Ca2SnGeAs4 (space group I-4) by r²SCAN => cell volume V 442.4 Å³, number of atoms in the cell 16, volume per atom 27.65 Å³
Sc4Sn3 (space group I-43d) by r²SCAN => cell volume V (28 atoms) 670.3 Å³
LaTa5N4 (space group P6_3/mmc) by r²SCAN => cell volume V 265.2 Å³, number of formula units Z 2
Pd4Te (space group P-42_1c) by PBEsol => cell volume V 166.6 Å³, number of atoms in the cell 10